First-principles data

| compound | space group | case | theory | cleavage energy [J/m²] |
|---|---|---|---|---|
| monoclinic BiSbTe$_{3}$ | C2/m | nanosheet, 1-layer slab | PBE+D3(BJ) | 0.46 |
| rucklidgeite (PbBi$_{2}$Te$_{4}$) | - | nanosheet, 2-layer slab | DFT-LDA | 0.31 |
| ScSbSTe2 | R3m | sheet, 2 layers | optB88-vdW | 0.70 |
| monoclinic ZrTiSe$_{3}$Te | Pm | nanosheet, 3-layer slab | r2SCAN+D3(BJ) | 0.39 |